Calculated properties

PET-OMAD-S (machine-learned potential) predicts that AgInSr (space group No. 44) has a unit cell volume of 319.5 Å³ and a number of formula units Z of 4.
DFT-r2SCAN predicts that Cl3Cs2I3Th (space group No. 1) has a cell volume of 393.1 Å³ and a number of formula units Z of 1.
DFT-PBEsol gives RhAuNi2Ge2 (space group P4mm) a unit-cell volume (Z = 1) of 81.21 Å³.
MS0 gives lead telluride (space group No. 194) a unit cell volume of 137.8 Å³ and a number of atoms in the cell of 4.
DFT-r2SCAN gives Cu2F8K (space group No. 97) a unit-cell volume (22 atoms) of 350.5 Å³.
DFT (LDA) gives CaCuLaPd (space group No. 216) a unit cell volume of 344.2 Å³ and a number of atoms in the cell of 16.
DFT-PBE predicts that ZrNbF6 (space group Fm-3m) has a unit cell volume (Z = 4) of 582.3 Å³.
r2SCAN+rVV10 gives HfLaO5Sb (space group No. 14) a unit-cell volume of 439.7 Å³, a number of atoms in the cell of 32 and a volume per atom of 13.74 Å³.
MEAM (force field) gives Fe2MnNi (space group No. 187) a unit-cell volume (Z = 1) of 46.99 Å³.
DFT-r2SCAN gives AgBr6Na2Tl (space group No. 146) a volume of the conventional unit cell (hexagonal axes) of 888.5 Å³ and a number of atoms in the cell of 30.
DFT-PBEsol gives IrTi3Zr2 (space group No. 166) a cell volume (hexagonal axes) of 319.6 Å³ and a number of formula units Z of 3.
SevenNet-l3i5 (machine-learned potential) predicts that Ba2O6PbSn (space group No. 123) has a unit cell volume (10 atoms) of 156.4 Å³ and a volume per atom of 15.64 Å³.
DFT-r2SCAN predicts that Br3HgNa (space group No. 221) has a unit-cell volume of 170.2 Å³, a number of atoms in the cell of 5 and a volume per atom of 34.03 Å³.
DFT-PBEsol predicts that BaSb2Se2Th (space group No. 6) has a volume of the conventional unit cell (Z = 1) of 172.3 Å³.
DFT-r2SCAN predicts that CuMg2ScSe4 (space group No. 8) has a conventional cell volume (16 atoms) of 361.0 Å³.
rVV10 predicts that Hf4Te3SeH4I4 (space group R3m) has a unit cell volume (hexagonal axes) of 1096 Å³ and a number of atoms in the cell of 48.
DFT-HSE06 predicts that AsIn3N2 (space group No. 156) has a conventional cell volume of 114.9 Å³ and a number of formula units Z of 1.
rMS-RPBEl predicts that Ag2AlGaSe4 (space group No. 121) has a volume of the unit cell (16 atoms) of 404.6 Å³ and a volume per atom of 25.29 Å³.
DFT-PBE gives In3GaAs2Sb2 (space group P-4m2) a unit cell volume (8 atoms) of 251.3 Å³.
DFT-PBE predicts that AsGa4P2Sb (space group No. 160) has a unit cell volume (hexagonal axes) of 570.1 Å³ and a number of atoms in the cell of 24.
DFT-r2SCAN gives CoSe5Sr2Te (space group No. 62) a volume of the conventional unit cell of 976.0 Å³ and a number of atoms in the cell of 36.
DFT (LDA) gives AsHg2Sb3Sn2 (space group No. 5) a volume of the unit cell of 505.5 Å³, a number of formula units Z of 2 and a volume per atom of 31.60 Å³.
DFT-r2SCAN gives scandium monogermanide (space group No. 62) a cell volume V of 152.3 Å³, a number of atoms in the cell of 8 and a volume per atom of 19.04 Å³.
r2SCAN+U+rVV10 predicts that vanadyl hydroxide (space group No. 15) has a unit cell volume of 200.2 Å³ and a number of atoms in the cell of 24.
DFT (LDA) predicts that BaPdO2 (space group P4/mmm) has a conventional cell volume of 60.50 Å³ and a number of atoms in the cell of 4.
r2SCAN+rVV10 gives As3GeSi2 (space group No. 193) a volume of the unit cell of 555.4 Å³ and a number of atoms in the cell of 24.
rVV10 gives selenium tetrafluoride (space group No. 4) (remark: doubtful) a unit cell volume of 157.7 Å³ and a number of formula units Z of 2.
Tersoff (force field) predicts that 21R-silicon carbide has a unit cell volume (hexagonal axes) of 423.6 Å³ and a number of atoms in the cell of 42.
DFT-PBEsol predicts that 4H-germanium carbide has a cell volume V of 94.93 Å³ and a number of formula units Z of 4.
r2SCAN+U predicts that Mn11SiO24 (space group Pmmm) has a cell volume V (Z = 1) of 328.3 Å³ and a volume per atom of 9.120 Å³.
DFT-PBEsol gives Al2CuTi (space group No. 160) a cell volume (hexagonal axes) of 178.2 Å³, a number of formula units Z of 3 and a volume per atom of 14.85 Å³.
DFT-r2SCAN predicts that Hg24Pb17Se11 (space group No. 38) has a cell volume of 2956 Å³, a number of atoms in the cell of 104 and a volume per atom of 28.42 Å³.